DFT results

At the r2SCAN level, orthorhombic TcNb3Si8 [C222] shows a net moment per formula unit of 0.00 μB.